Computed values

Calculations on holes in Cd3BeTe4 (P-43m) with HSE06 with spin–orbit coupling yield a Seebeck coefficient (1e+18 cm⁻³ doping, 600 K) of 594 μV/K, a Seebeck coefficient (1e+19 cm⁻³ doping, 600 K) of 397 μV/K, a Seebeck coefficient (1e+20 cm⁻³ doping, 600 K) of 207 μV/K and a Seebeck coefficient (1e+21 cm⁻³ doping, 600 K) of 69 μV/K.
Calculations on p-type transport in DyIrSi3 (dysprosium iridium silicide) (I4mm) with r2SCAN with spin–orbit coupling (remark: The undoped crystal's own electrons and holes change the coefficient by 10 μV/K or more up to 10²¹ per cm³ at 300 K, up to 10²¹ at 600 K and up to 10²¹ at 900 K, and the second set's often at heavier doping and lower temperature too. Those values hang on the overlap, and on giving electrons and holes the same relaxation time. In the DFT code and without spin-orbit coupling, HSE06 gives these bands no gap) yield a Seebeck coefficient (1e+18 cm⁻³ doping, 600 K) of 3 μV/K, a Seebeck coefficient (1e+19 cm⁻³ doping, 600 K) of 4 μV/K, a Seebeck coefficient (1e+20 cm⁻³ doping, 600 K) of 4 μV/K and a Seebeck coefficient (1e+21 cm⁻³ doping, 600 K) of 4 μV/K.